First-principles data

Li2TaNbO6 in P4/mmm by LDA -> unit-cell volume 118.7 Å³, number of formula units Z 1, volume per atom 11.87 Å³
Nb6C3N in R3 by r2SCAN -> unit-cell volume (hexagonal axes) 385.8 Å³, number of formula units Z 3
titanium(II) selenide in P6_3/mmc by rMS-RPBEl -> unit-cell volume (4 atoms) 68.53 Å³, volume per atom 17.13 Å³
monoclinic neodymium orthophosphate by SCAN -> unit-cell volume 292.1 Å³, number of atoms in the cell 24
FeSbTe in Pnma by PBEsol (remark: not the ground state) -> unit-cell volume 323.6 Å³, number of formula units Z 4
CdInSiF6 in C2 by r2SCAN -> unit-cell volume 253.3 Å³, number of formula units Z 2
scheelite-type sodium metaperiodate in I4_1/a by r2SCAN+D3 -> unit-cell volume 326.2 Å³, number of atoms in the cell 24, volume per atom 13.59 Å³
hafnium tantalum carbide HfTaC2 in R-3m by PET-OMat-S (machine-learned potential) -> unit-cell volume (hexagonal axes, Z = 3) 141.7 Å³, volume per atom 11.81 Å³
wolframite-type scandium orthotantalate in P2/c by r2SCAN -> unit-cell volume (Z = 2) 140.7 Å³, volume per atom 11.73 Å³
CuAgHgSiSe2Te2 in Aem2 by r2SCAN -> unit-cell volume (Z = 4) 860.5 Å³
Ca3Cd7(OH)10Cl10 in P3m1 by HSE06+D3 -> unit-cell volume 592.8 Å³, number of formula units Z 1, volume per atom 14.82 Å³
strontium hafnium fluoride SrHfF6 in R-3m by MS0 -> unit-cell volume (hexagonal axes, Z = 3) 339.2 Å³, volume per atom 14.13 Å³